Formula & Space group & System & Theory & Result & expt. \\
\hline
MgTe(10-10)/LaOS(110) & - & - & r2SCAN+rVV10 & work per unit area to separate the interface into two free surfaces 0.71 J/m2; shortest nearest-neighbour distance across the interface 2.48 Å; dipole-induced potential shift at the interface 2.13 eV & - \\
orthorhombic W$_2$C(121) surface & - & - & PBEsol & surface energy γ 3.13 J/m2 & - \\
PbBiO2Cl & Cmcm & - & revPBE+D3 & formation energy per atom -1.32 eV atom⁻¹ & - \\
Se2Br & C2/m & on the lattice of Se2Cl & PET-MAD-S 1.6+D3(BJ) (machine-learned potential) & lowest q = 0 optical phonon frequency ν$_{opt}$ (minus sign if imaginary) 44.96 cm⁻¹ & - \\
orthorhombic In$_3$PAs$_2$(100) surface & Imm2 & film 8.5 angstroms in thickness & r²SCAN & CBM depth below vacuum 3.94 eV & - \\
Na3Mn(CO3)(PO4) & P21/m & - & r2SCAN+U and HSE06 & high-frequency dielectric constant 2.43; lattice contribution to the static dielectric constant 4.54; n 1.56; optical birefringence 0.057; electronic zero-frequency reflectivity R(0) 0.048; α$_e$ 11.9 Å³ per formula unit & refractive index = 1.563 (sidorenkite, at 589 nm) \\
orthorhombic F & Cmce & - & evGW0 from r2SCAN & smallest direct gap from eigenvalue self-consistent GW0 11.33 eV & - \\
orthorhombic praseodymium rhodium germanide PrRhGe$_2$ & Cmcm & - & r²SCAN & mean atomic volume 20.3 Å3/atom & - \\
triclinic strontium zirconium nitride Sr$_4$ZrN$_4$ & P-1 & 600 K & r²SCAN & phononic part of the thermal conductivity for heat flow along the crystallographic a axis 1.6 W/m·K; κ$_L$,b 1.6 W/m·K; phonon thermal conductivity parallel to c 1.7 W/m·K & - \\
half-Heusler NiZrGe & - & p-type carriers & HSE06 with spin–orbit coupling & largest ratio of power factor to scattering time at 300 K 17 ×10¹⁰ W/(m K² s); largest ratio of power factor to scattering time at 600 K 43 ×10¹⁰ W/(m K² s); largest ratio of power factor to scattering time at 900 K 73 ×10¹⁰ W/(m K² s) & - \\
rhombohedral Cs$_3$AsTe$_3$ & R3m & - & r2SCAN+rVV10 & maximum directional lattice thermal conductivity at 300 K from the Boltzmann transport equation with r2SCAN 0.81 W/m·K & - \\
KTi₂F₇ & P2/m & - & r2SCAN+U & mean-field estimate of the ordering temperature 52 K; paramagnetic Curie temperature θ$_p$ -50 K; magnon energy bandwidth 27 meV; fastest spin-wave speed 15 km s⁻¹; slowest magnon speed 2.3 km s⁻¹ & - \\